We ran r2SCAN meta-GGA on K₂NiC₂O₆ (space group Fdd2) (remark: another spin order may be lower) and found that its net moment per formula unit is 2.00 μB.